Formula & Space group & System & Method & Result \\
\hline
anhydrous calcium sulfate & P6_422 & 300 K & DFT-r2SCAN & cubic forces at classical thermal displacements percent of harmonic 14 \\
LiNbO3-type ScFeO3 & R3c & 300 K & r²SCAN+U & cubic forces at classical thermal displacements percent of harmonic 15; four phonon percent of heat carrying phonons scattering 5; tunnelling percent of conductivity 4 \\